First-principles data

Within r2SCAN, TaPt₃Al₂ (P4/mmm) is found to have an electric field gradient asymmetry η at the tantalum nucleus of 0.00, an electric field gradient Vzz at Al of -0.56 ×10²¹ V/m² and an electric field gradient asymmetry η at the aluminum nucleus of 0.00.
RuPt₄ (R3̄m) was studied in r2SCAN, where its electric field gradient asymmetry η at the ruthenium nucleus equals 0.00.